Computed values

Crystal	Space group	Case	Method	Remark	Result
SrCa3Te4	Cmmm	Li on Sr's site	r²SCAN+rVV10 with HSE06 band edges	further charges may be stable	acceptor ionization energy (0/-1) 0.16 eV; transition level ε(0/-1) measured down from the CBM 2.15 eV
Cu2Al2Se3S	C2	interstitial H	r²SCAN with HSE06 band edges	-	transition level ε(+1/-1) measured from the VBM 0.98 eV; transition level ε(+1/-1) measured down from the CBM 1.48 eV
ordered LiHf0.5Ti0.5RhGe0.5Si0.5	R3m	temperature: 900, bands: hse06, carriers: holes, doping: 19	AMSET without the carriers' screening of phonons (r²SCAN's bands fitted to HSE06's, with spin-orbit coupling)	-	thermoelectric power from AMSET for 10¹⁹ holes/cm³ at 900 K 657 μV K⁻¹; peak thermoelectric power factor (PF) for holes calculated with AMSET at 900 K 73.7 μW/(cm K²); AMSET best-axis power factor S²σ at optimal hole doping at 900 K 76.3 μW/(cm K²); best-to-worst-axis S²σ ratio at 900 K from AMSET, at the hole concentration that maximises the best-axis S²σ 1.1; peak p-type ZT at 900 K with an assumed lattice thermal conductivity 2.83
LuNi4P2	P42/mnm	-	r²SCAN	-	reflectivity at 450 nm 41 %; reflectivity at 550 nm 48 %; reflectivity at 633 nm 53 %; reflectivity at 650 nm 55 %
Li2CaThTe4	P2/m	-	r²SCAN	-	harmonic average of the effective mass of holes over crystal directions 0.754 m_0
amorphous SnO2-ZnO (40 mol% ZnO, balance SnO2)	-	-	r²SCAN with HSE06's shift	a learned potential made the glass	index of refraction (n) for 633 nm light 2.082
NRhZr6	P-1	-	r²SCAN	-	interband part of Im ε(ω) at a photon energy of 3 eV 15; interband part of Im ε(ω) at a photon energy of 5 eV 8.1
CGaTi3	Cmcm	-	r²SCAN	metallic, and in good metals electrons carry most of the heat	B/G 1.37; longitudinal speed of sound 7.63 km/s; shear wave velocity 4.64 km/s; average sound speed v_avg 5.13 km/s; T_D 633 K; theoretical minimum κ_L 1.6 W m-1 K-1
B6Rh9Y2	P6/mmm	-	r²SCAN	-	formation enthalpy -0.70 eV/atom
IrNiO4	P2/c	(001) slab, 5.0 Å thick layer	LDA	doubtful: it includes the strain energy of another functional's geometry	surface energy σ 1.68 J/m2
CuNi3Ti4	P2	-	r²SCAN	-	3d orbital population per Ti atom (occupied states) 3.0; band center ε_3d − E_F of occupied Ti states -2.07 eV; 3d orbital population per Ni atom (occupied states) 8.8; band center ε_3d − E_F of occupied Ni states -2.45 eV; 3d orbital population per Cu atom (occupied states) 9.6; band center ε_3d − E_F of occupied Cu states -3.77 eV
Mg4Pt2In3	C2/m	-	r²SCAN	-	calculated bandgap energy 0.00 eV